DFT results

Crystal; Symmetry; Theory; Result
BiLaK2Te4; R-3m, rhombohedral; HSE06+D3; magnetic moment 0.0 μB per atom
LuScB2O6; P-31c, trigonal; PBE; "ρ_calc 5.12 g/cm³; energy above the convex hull of competing phases 8 meV/atom; cohesive energy (E_coh) 6.98 eV atom⁻¹"